First-principles data

Crystal  Space group  Method  Real permittivity ε′ at 633 nm  Absorptive part ε2 of the complex permittivity for 633 nm light
SrMgIrO6  No. 149  r2SCAN  9.5  12
Mg5Ag2In  I4/mcm  r2SCAN  -29  16
Pd2AuZn9  No. 123  r2SCAN  -14  14
SrNi2GeP  No. 107  r2SCAN  -5.4  13
Ti4TaMn5  P4/mmm  r2SCAN  8.3  20
Ni2AuSe4  No. 2  r2SCAN  -1.3  13
Ba2Zr2O5  No. 74  r2SCAN  3.8  2.4
LaAu9Bi2  R-3m  r2SCAN  0.82  21
Ba2Ga5Ge  No. 63  r2SCAN  3.0  23
LaNiPdGe2  No. 129  r2SCAN  -0.14  12
BaMgSn3  No. 119  r2SCAN  -0.50  28
Zr3RhAl3  No. 63  r2SCAN  -0.05  18
SrIr2Zn2B  P4/mmm  r2SCAN  1.1  12
NbCuZn11  No. 12  r2SCAN  8.8  21
BaAuGa2  No. 166  r2SCAN  -4.1  8.2
TiNbVIr  F-43m  r2SCAN  -1.6  30
Y3Cu2Au  P-3m1  r2SCAN  -3.8  5.4
V8Os  No. 139  r2SCAN  5.8  27
Sr3Ni6Si2P4  No. 71  r2SCAN  -4.1  9.5
Y3NiZn  Fmmm  r2SCAN  -5.1  16
Ca3Rh4Ge4  No. 71  r2SCAN  -4.3  18
Sc4Pt3Al16  No. 123  r2SCAN  2.4  26
Pd12Bi3Te  No. 123  r2SCAN  -6.3  36
SmCr2Si2  No. 139  r2SCAN  17  24
Ti6GeSi2  P-62m  r2SCAN  -5.8  17
W3Al  No. 63  r2SCAN  8.3  31
Sn5AsTe4  No. 139  r2SCAN+rVV10  -29  49
CaNi3AgB  P6/mmm  r2SCAN  -1.3  19
Pd6CuSe2  Fmmm  r2SCAN  -5.5  20
ordered Ba0.5Sr0.5GaSi  No. 194  r2SCAN  10  8.4
YSi  No. 62  r2SCAN  7.0  13
CaAg3O4  Pm-3n  r2SCAN  3.1  0.94